Calculations on triclinic Ag3InF8 (P1, no. 1) with r²SCAN yield a magnetic moment of 0.00 μB/atom.